Crystal; Space group; Case; Method; Remark; Result; experiment
Cs3MnI5; I4/mcm; -; r²SCAN+U+rVV10; -; "Cs phonon band center 50 cm^-1; Mn phonon band center 161 cm^-1; I phonon band center 60 cm^-1"; -
TlCmS2; R-3m, #166; -; r²SCAN+rVV10; -; "hole eff. mass (ab plane) 0.71 mₑ; c-axis hole effective mass 0.27 mₑ"; -
YInBr6; C2, #5; -; HSE06; -; "calculated minimum direct band gap 3.80 eV; calculated band gap including spin-orbit coupling 3.71 eV"; -
ScCa2BiO6; R3, #146; -; PBEsol; -; K_0 132 GPa; -
NaZnBiSb; I4/mmm; -; r²SCAN-L; doubtful: it includes the strain energy of another functional's geometry; formation energy per atom -0.2 eV/atom; -
In3PS3; Pmn2_1, #31; -; r²SCAN+rVV10; without LO-TO splitting; highest Γ-point phonon frequency 378 cm^-1; -
ordered Mg0.5Cd0.5S; R-3m, #166; -; DD-PBE0; -; calculated minimum direct band gap 2.715 eV; -
nickel/cadmium sulfide (0001) contact; -; -; r²SCAN with HSE06 band edges; "this method failed a lab check: a barrier's change between two contacts on one III–V crystal; this method failed a lab check: a barrier's change between two nitrides or other such compounds on Si or Ge"; "n-type SBH 0.29 eV; p-type SBH 1.87 eV"; Ni on CdS: Schottky barrier for electrons 0.45 eV (300 K, n-type)
KAu3S2; P-3m1, #164; -; r²SCAN+rVV10 shifted to the HSE06 gap; -; "calculated onset energy in excess of the band gap E_g 0.57 eV; direct-transition absorption onset at α = 10 × 10⁴ cm⁻¹ 2.74 eV; α_dir(589 nm) 0.00 per μm; η_max of an ideal 0.5 μm thick solar cell (direct transitions only) 7.9 %"; -
CaB2SiO6; R-3; +2% biaxial strain in the (11-20) plane, other dimensions held; r²SCAN; -; "ΔE vs. the undeformed cell 8.154 meV/atom; avg. in-plane stress (+ = tension) 6.590 GPa"; -
NaCuHg2F8; Cmmm, #65; -; r²SCAN; -; cell volume per atom 14 Å³/atom; -
Sr2ZrPbO6; P2_1/c, #14; -; HSE06; -; calculated minimum direct band gap 4.027 eV; -
In0.6875Al0.3125As0.875Sb0.125/In0.1875Ga0.8125Sb heterojunction, pseudomorphic on AlAs0.125Sb0.875(001); -; -; HSE06 + SOC; -; "CBO (In0.1875Ga0.8125Sb relative to In0.6875Al0.3125As0.875Sb0.125) 0.439 eV; VBO (In0.6875Al0.3125As0.875Sb0.125 relative to In0.1875Ga0.8125Sb) -0.609 eV; calculated bandgap of In0.6875Al0.3125As0.875Sb0.125 0.600 eV; calculated bandgap of In0.1875Ga0.8125Sb 0.430 eV"; -
Sc6Al2C; Fm-3m, #225; -; r²SCAN; -; total magnetic moment per atom 0.0 μB per atom; -
C17H13NO5; P-1, #2; -; r²SCAN+rVV10; -; "avg. Bader charge (C) 0.30 e; avg. Bader charge (H) 0.16 e; avg. Bader charge (O) -1.19 e; avg. Bader charge (N) -1.25 e"; -
Bi2Sn2Te5; P-3m1; electrons; HSE06 + SOC; -; "largest ratio of power factor to scattering time at 300 K 2.6 ×10¹⁰ W/(m K² s); largest ratio of power factor to scattering time at 600 K 11 ×10¹⁰ W/(m K² s); largest ratio of power factor to scattering time at 900 K 28 ×10¹⁰ W/(m K² s)"; -
delafossite copper aluminum oxide; R-3m, #166; Mn(Cu), in the growth that favours it most; r²SCAN with HSE06 band edges; -; "defect formation energy ΔH_D,q (q = 0, E_F = E_V) 2.25 eV; defect formation energy ΔH_D,q (q = -1, E_F = E_V) 5.48 eV"; -
Cr3IrN; Pm-3m; -; r²SCAN; -; "TDDFT absorption depth at 30.4 nm 21.1 nm; TDDFT absorption depth at 58.4 nm 5.1 nm; R(30.4 nm) from TDDFT 0.58 %; R(58.4 nm) from TDDFT 26.0 %"; -
orthorhombic dicobalt silicide; -; at 300 K; r²SCAN; "metallic, and in good metals electrons carry most of the heat; the lattice part leaves out scattering by electrons, so may be too high"; "lattice contribution to the thermal conductivity parallel to a 6.9 W/mK; LTC along the b-axis 11 W/mK; lattice thermal conductivity along [001] 9.4 W/mK"; -
SrTiO3; R-3; -; r²SCAN; -; "hull distance 126 meV/atom; crystal binding energy relative to isolated atoms 6.33 eV/atom; theoretical density 4.61 g cm⁻³"; SrTiO3 (tausonite, cubic perovskite, Pm-3m): density 5.12 g/cm³
ordered Ge0.5Si0.5S2; I-4, #82; -; revPBE0; -; calculated band gap E_g 4.4 eV; -
Gd3NCl6; P-1; -; r²SCAN; -; "elastic tensor component C24 5.2 GPa; elastic tensor component C25 -1.9 GPa; elastic tensor component C26 5.8 GPa; elastic tensor component C34 2.8 GPa; elastic tensor component C35 2.4 GPa; elastic tensor component C36 1.2 GPa"; -
GdCuO3; R-3c; -; HSE06; -; "maximum local moment m_max 6.87 μB; volume magnetization μ_0M 0.00 T"; -
diamond-cubic germanium; Fd-3m, #227; Sn(Ge)–H(i) pair; r²SCAN; -; "E_b for Sn(Ge) (q = 0) + H(i) (q = +1) ⇌ (Sn(Ge)-H(i)) (q = +1) (positive = bound) -0.04 eV; E_b for Sn(Ge) (q = 0) + H(i) (q = -1) ⇌ (Sn(Ge)-H(i)) (q = -1) (positive = bound) 0.05 eV"; -
Sc2CrCo3; P63/mmc; (10-10) surface; r²SCAN+rVV10; -; surface formation energy 2.3 J/m2; -
Ni5Pd2Pt2; C2/m, #12; -; r²SCAN + SOC; -; Pt orbital moment for magnetization along the b axis 0.099 μB; -
Sb2OSeS; C2/m, #12; -; HSE06; -; calculated band gap E_g 1.6 eV; -
Cu3HfO5; C2; -; r²SCAN; -; total magnetic moment per atom 0.0 μB per atom; -
Ca2Si5N8; Cc, #9; -; r²SCAN; -; K_0 175 GPa; -
C10H20MoN2O2; P-1, #2; -; r²SCAN+rVV10; -; electron effective mass m* 46.00 mₑ; -
Cd3ZnCl8; R-3m; -; r²SCAN+rVV10; -; electron effective mass m* 0.39 mₑ; -
YCr2AlO6; R3, #146; R3 order with 50% unlike pairs; TM; not the ground state; total magnetic moment per atom 0.6 μB per atom; -